Computed values

* EuB2H6 (C2/m, monoclinic): r2SCAN meta-GGA modulus of the boron nuclear quadrupole coupling e²Qq/h 0.895 MHz, highest NQR transition frequency for B 0.463 MHz
* K2OsCOBr5 (Pnma): r²SCAN+rVV10 Pugh's ductility index (B/G) 2.73, compressional wave velocity 2.45 km/s, shear wave velocity 1.22 km/s, Debye sound velocity v_D 1.37 km/s, characteristic Debye temperature Θ 136 K, amorphous limit of the lattice thermal conductivity 0.30 W/(m·K)
* CsZn4(BO3)3 (P2/c, monoclinic): r2SCAN meta-GGA maximum phonon frequency 1448 cm^-1, highest LO phonon frequency at Γ 1448 cm^-1, mean vibrational frequency 469 cm^-1, Debye temperature from the first moment of the phonon density of states 899 K, max. phononic bandgap width 195 cm^-1, vibrational energy at 0 K 87.2 meV atom⁻¹
* LiBe2GaSe4 (I-4), (110) surface: r2SCAN meta-GGA surface energy γ 0.7 J/m2
* ruthenium monoboride (I41md, tetragonal): r2SCAN meta-GGA imaginary part of the dielectric constant due to interband transitions at 0.5 eV 26, imaginary part of the dielectric constant due to interband transitions at 0.75 eV 8.3, imaginary part of the dielectric constant due to interband transitions at 1 eV 5.2, imaginary part of the dielectric constant due to interband transitions at 1.25 eV 6.0, imaginary part of the dielectric constant due to interband transitions at 1.5 eV 21, imaginary part of the dielectric constant due to interband transitions at 2 eV 19
* MgNi4Cu (F-43m, cubic): r2SCAN meta-GGA magnetic polarization J 0.26 T, spin polarization of the density of states at the Fermi level -24 %
* Y3Ru2Au (P4/mmm): PBEsol+DMFT largest paramagnetic-state d-shell local moment at long times 0.077 μ_B, maximum short-time (τ = 0) d-shell moment 1.450 μ_B, quasiparticle mass renormalization 1.080
* VPd2/AlN(000-1) Schottky contact: r2SCAN meta-GGA interfacial energy 2.07 J/m2
* LiSrP3O9 (P-1, triclinic): r2SCAN meta-GGA electric field gradient V_zz at Li -0.086 ×10²¹ V/m², η_Q(Li) 0.66, modulus of the lithium nuclear quadrupole coupling e²Qq/h 0.083 MHz, highest NQR transition frequency for Li 0.044 MHz, electric field gradient V_zz at Sr 7.58 ×10²¹ V/m², η_Q(Sr) 0.22
* Sr2NiRh (Amm2): r2SCAN meta-GGA shortest Ni–Rh bond length 2.32 angstrom, shortest Sr–Rh bond length 3.01 angstrom, shortest Sr–Ni bond length 3.03 angstrom
* Rb2KTlI4 (P2/m), neutral Tl vacancy, 32-atom cell: r2SCAN meta-GGA net magnetic moment of the simulation cell (spin only) 1 μ_B, max. atomic spin moment m_s 0.095 μ_B
* Sr2Rh4GeSb3 (P-4m2, tetragonal): r2SCAN meta-GGA plasma frequency ω_p 3.93 eV, root-mean-square Fermi velocity 4.58 ×10⁵ m/s, ρλ 15.3 ×10⁻¹⁶ Ω m², minimum plasma energy ħω_p 2.88 eV, ħω_p (max) 4.37 eV, resistivity × MFP along the best axis 12.0 ×10⁻¹⁶ Ω m²